Simulation summary

| crystal | symmetry | method | result |
|---|---|---|---|
| CaZn2Si2 | I4/mmm | r²SCAN | energy above the hull (EAH) 10 meV per atom; cohesive energy 3.21 eV per atom; electronic density of states at the Fermi level N(EF) 0.15 per eV per atom; bare Sommerfeld coefficient 1.75 mJ/(mol K²); calculated density 4.22 g cm⁻³ |
| YbBO2(OH) | P21/c | r²SCAN | energy above the hull (EAH) 134 meV per atom; cohesive energy 5.67 eV per atom; electronic density of states at the Fermi level N(EF) 0.10 per eV per atom; bare Sommerfeld coefficient 1.38 mJ/(mol K²); calculated density 6.01 g cm⁻³; formation energy with SOC -2.475 eV per atom |
| CsCuMnSe3 | P21/m | r2SCAN+rVV10 | energy above the hull (EAH) 33 meV per atom; cohesive energy 3.55 eV per atom; electronic density of states at the Fermi level N(EF) 0.50 per eV per atom; bare Sommerfeld coefficient 7.08 mJ/(mol K²); calculated density 5.36 g cm⁻³ |
| LaNiZn | P-62m | r²SCAN | energy above the hull (EAH) 7 meV per atom; cohesive energy 3.70 eV per atom; electronic density of states at the Fermi level N(EF) 0.70 per eV per atom; bare Sommerfeld coefficient 4.98 mJ/(mol K²); calculated density 7.38 g cm⁻³ |
| Pt4GaAl | Cmcm | r²SCAN | energy above the hull (EAH) 59 meV per atom; cohesive energy 5.54 eV per atom; electronic density of states at the Fermi level N(EF) 0.37 per eV per atom; bare Sommerfeld coefficient 5.16 mJ/(mol K²); calculated density 16.26 g cm⁻³; formation energy with SOC -0.644 eV per atom |
| Ag4Au2In | C2/m | r²SCAN | energy above the hull (EAH) 97 meV per atom; cohesive energy 2.98 eV per atom; electronic density of states at the Fermi level N(EF) 0.31 per eV per atom; bare Sommerfeld coefficient 5.04 mJ/(mol K²); calculated density 11.47 g cm⁻³; formation energy with SOC -0.018 eV per atom |
| Ta8Co | I4/mmm | r²SCAN | energy above the hull (EAH) 53 meV per atom; cohesive energy 7.61 eV per atom; electronic density of states at the Fermi level N(EF) 0.87 per eV per atom; bare Sommerfeld coefficient 18.36 mJ/(mol K²); calculated density 16.12 g cm⁻³; formation energy with SOC -0.016 eV per atom |
| Mn2RhS4 | Imma | r²SCAN | energy above the hull (EAH) 31 meV per atom; cohesive energy 4.24 eV per atom; electronic density of states at the Fermi level N(EF) 0.19 per eV per atom; bare Sommerfeld coefficient 3.08 mJ/(mol K²); calculated density 4.42 g cm⁻³ |
| BaIrSb2 | Cmcm | r2SCAN+rVV10 | energy above the hull (EAH) 0.0 meV per atom; cohesive energy 4.64 eV per atom; electronic density of states at the Fermi level N(EF) 0.37 per eV per atom; bare Sommerfeld coefficient 3.48 mJ/(mol K²); calculated density 8.80 g cm⁻³; formation energy with SOC -0.778 eV per atom |
| ScPd4Sn | C2/m | r²SCAN | energy above the hull (EAH) 49 meV per atom; cohesive energy 4.66 eV per atom; electronic density of states at the Fermi level N(EF) 0.48 per eV per atom; bare Sommerfeld coefficient 6.78 mJ/(mol K²); calculated density 9.88 g cm⁻³; formation energy with SOC -0.704 eV per atom |
| Cu2Cr3NbS8 | C2 | r²SCAN | energy above the hull (EAH) 0.0 meV per atom; cohesive energy 4.40 eV per atom; electronic density of states at the Fermi level N(EF) 0.018 per eV per atom; bare Sommerfeld coefficient 0.6 mJ/(mol K²); calculated density 4.27 g cm⁻³ |
| LaYIr2P2O2 | P4mm | r²SCAN | energy above the hull (EAH) 30 meV per atom; cohesive energy 6.51 eV per atom; electronic density of states at the Fermi level N(EF) 0.24 per eV per atom; bare Sommerfeld coefficient 4.56 mJ/(mol K²); calculated density 8.90 g cm⁻³; formation energy with SOC -2.155 eV per atom |